Computed values

ordered Hf0.5Zr0.5SiO4 [Amm2, orthorhombic] by DFT (PBEsol) → volume of the unit cell 269.5 Å³, number of atoms in the cell 24
SrCaSn2Te4 [P2/m] by DFT (PBEsol) → volume of the conventional unit cell 262.6 Å³, number of formula units Z 1, volume per atom 32.82 Å³
zirconium tantalum carbide ZrTa2C3 [C2/m, monoclinic] by DFT (r2SCAN) → cell volume (24 atoms) 280.8 Å³, volume per atom 11.70 Å³
bismuth cobalt oxide BiCoO3 [Pcca, orthorhombic] by r2SCAN+U → unit-cell volume (20 atoms) 276.4 Å³
NaHF2 [R-3m, rhombohedral] by DFT (PBE) → conventional cell volume (hexagonal axes, Z = 3) 150.1 Å³
ordered Sn0.5Ge0.5O2 [P21/c, monoclinic] by PET-MAD-S 1.6 (machine-learned potential) → cell volume V 117.5 Å³, number of atoms in the cell 12
Ba2ScIrO3 [Cmcm] by DFT (r2SCAN) → volume of the conventional unit cell 527.2 Å³, number of atoms in the cell 28
hafnium aluminum arsenide Hf6AlAs2 [P-62m, hexagonal] by MS-B86bl → cell volume (9 atoms) 173.9 Å³, volume per atom 19.32 Å³
Zn3NSb [Pm-3m, cubic] by PET-MAD-S 1.6 (machine-learned potential) → cell volume 76.35 Å³, number of atoms in the cell 5
CuW2O6 [Immm] by DFT (r2SCAN) → unit cell volume (36 atoms) 413.3 Å³
ordered RbAl0.5Ga0.5Si0.5Ge0.5 [Cm, monoclinic] by DFT (PBEsol) → volume of the unit cell 707.4 Å³, number of atoms in the cell 24
MgHfF6 [Fm-3m] by hybrid DFT (HSE06) → volume of the conventional unit cell 501.0 Å³, number of formula units Z 4, volume per atom 15.66 Å³
intermetallic Zr4AuCu [Cmmm, orthorhombic] by hybrid DFT (HSE06) → unit cell volume (12 atoms) 245.0 Å³
Ag2Au6GeSb [C2] by PET-OMAD-S (machine-learned potential) → volume of the conventional unit cell (20 atoms) 354.6 Å³
Zn2KBSe3Cl2 [R32, rhombohedral] by r2SCAN+D3(BJ)-ATM → volume of the unit cell (hexagonal axes, 27 atoms) 694.2 Å³, volume per atom 25.71 Å³
niobium tungsten molybdenum selenide NbW2MoSe8 [Imm2, orthorhombic] by GFN1-xTB (tight binding) → unit cell volume (Z = 2) 447.8 Å³, volume per atom 18.66 Å³
cobalt nickel silicide Co2NiSi6 [Immm, orthorhombic] by DFT (PBE) → unit cell volume 232.5 Å³, number of formula units Z 2, volume per atom 12.92 Å³
molybdenum titanium sulfide MoTi3S8 [Cmmm, orthorhombic] by GFN1-xTB (tight binding) (remark: doubtful: it relaxed to a cell whose proportions differ from the given one's by over 8%) → volume of the unit cell 448.0 Å³, number of formula units Z 2
intermetallic WCr8 [I4/mmm, tetragonal] by DFT (PBEsol) → cell volume V (18 atoms) 210.5 Å³
copper zinc scandium sulfide Cu2ZnSc2S5 [R3m, rhombohedral] by DFT (r2SCAN) → volume of the unit cell (hexagonal axes) 552.0 Å³, number of formula units Z 3, volume per atom 18.40 Å³
W4S7Se [P3m1, trigonal] by r2SCAN+rVV10 → unit cell volume 221.0 Å³, number of formula units Z 1
TiSi3C3Sn [P3m1] by r2SCAN+rVV10 → cell volume 110.9 Å³, number of atoms in the cell 8
intermetallic Nb2VNi [Ama2, orthorhombic] by PET-MAD-S 1.6 (machine-learned potential) → volume of the unit cell 241.2 Å³, number of formula units Z 4
ordered In0.5Al1.5O3 [C2/m, monoclinic] by vdW-DF2 → cell volume (20 atoms) 234.2 Å³